Calculated properties

At the Stillinger-Weber (force field) level, ordered Zn0.25Hg0.75Se in Amm2 shows a unit-cell volume of 462.5 Å³, a number of atoms in the cell of 16 and a volume per atom of 28.91 Å³.

At the SevenNet-l3i5 (machine-learned potential) level, Zr3Ti3Mn2CoPd3 in Cmm2 shows a cell volume V (Z = 2) of 388.8 Å³.

At the r²SCAN level, Ca3Ni7B2 in R-3m shows a unit cell volume (hexagonal axes) of 475.2 Å³, a number of formula units Z of 3 and a volume per atom of 13.20 Å³.

According to r²SCAN, W3Ge in Pm-3n has a unit-cell volume (Z = 2) of 122.2 Å³.

At the r²SCAN level, Ta3RuCN3 in Pm shows a conventional cell volume (Z = 1) of 86.96 Å³.

At the PET-OMat-S (machine-learned potential) level, Ti2Si3 in P63/mmc shows a unit cell volume (10 atoms) of 165.1 Å³ and a volume per atom of 16.51 Å³.

According to PET-OMAD-S (machine-learned potential), AlBP2 in P3m1 has a unit cell volume of 62.90 Å³ and a number of formula units Z of 1.

At the PBE+D3(BJ) level, HfZrSnSe6 in P3m1 shows a unit-cell volume of 223.5 Å³ and a number of formula units Z of 1.

According to mBEEF, Cd2Hg2S3Se in Pm has a unit cell volume of 214.6 Å³ and a number of formula units Z of 1.

According to r²SCAN, Rh3AgCu2Al2 in Pmmm has a unit cell volume (Z = 1) of 106.9 Å³.

According to r²SCAN, CuLuTe2 in R-3m has a unit cell volume (hexagonal axes) of 309.7 Å³ and a number of atoms in the cell of 12.

According to GGA-PBEsol, CoAl2 in I4/mmm has a cell volume of 75.37 Å³ and a number of formula units Z of 2.

At the r²SCAN level, Rh5Cu2GaB2 in P4/mbm shows a unit-cell volume of 242.6 Å³, a number of formula units Z of 2 and a volume per atom of 12.13 Å³.

According to CHGNet 0.3.0 (machine-learned potential), DyAgSn in P63mc has a volume of the conventional unit cell (6 atoms) of 143.8 Å³.

At the BEEF-vdW level, Ta2NiSi2 in C2/m shows a unit-cell volume (10 atoms) of 142.1 Å³.

At the GGA-PBEsol level, TaAs in I41md shows a unit cell volume of 136.6 Å³ and a number of formula units Z of 4.

At the PET-MAD-S 1.6 (machine-learned potential) level, B3Al3PSb5 in P3m1 shows a conventional cell volume of 264.3 Å³ and a number of atoms in the cell of 12.

At the r²SCAN level, Sr5In2Al3Sn in P-6m2 shows a volume of the unit cell of 329.7 Å³ and a number of atoms in the cell of 11.

At the r²SCAN level, MgAl2Ge2 in P-3m1 shows a unit cell volume of 98.40 Å³ and a number of atoms in the cell of 5.

According to MACE-MPA-0 (machine-learned potential), MgSc2InN in P4/mmm has a unit-cell volume (Z = 1) of 87.05 Å³.

According to r2SCAN+rVV10, Cs2CeAg2Se4 in C2/m has a unit cell volume (Z = 2) of 535.1 Å³.

At the r2SCAN+rVV10 level, SiN2O7 in Pc shows a unit cell volume of 1041 Å³ and a number of formula units Z of 8.

According to r²SCAN, Cr2MnSi in Immm has a unit cell volume of 90.16 Å³ and a number of atoms in the cell of 8.

According to SevenNet-0 (machine-learned potential), PtNiAl2 in I4/mmm has a unit-cell volume of 214.8 Å³ and a number of atoms in the cell of 16.

According to PET-MAD-S 1.6 (machine-learned potential), InSbSTe2 in Cm has a cell volume of 602.7 Å³, a number of formula units Z of 4 and a volume per atom of 30.13 Å³.

At the r²SCAN level, NaZn25S25Cl in R3 shows a cell volume (hexagonal axes, Z = 3) of 3098 Å³.

At the WC level, rock-salt InN in Fm-3m shows a volume of the conventional unit cell of 100.4 Å³, a number of formula units Z of 4 and a volume per atom of 12.54 Å³.

At the r²SCAN level, sulvanite Cu3NbTe4 in P-43m shows a unit cell volume of 212.1 Å³ and a number of formula units Z of 1.

At the EAM (force field) level, Ni3Pt in Fm-3m shows a unit cell volume of 182.9 Å³, a number of atoms in the cell of 16 and a volume per atom of 11.43 Å³.

At the GGA-PBEsol level, Cu6InAuS4 in R-3 shows a cell volume (hexagonal axes, 36 atoms) of 578.9 Å³.

At the GGA-PBEsol level, Pb6HgSe3Te4 in R3m shows a unit cell volume (hexagonal axes, 42 atoms) of 1674 Å³.

According to Stillinger-Weber (force field), ordered Cd0.5Hg0.5S in Pmn21 has a unit cell volume (8 atoms) of 199.9 Å³.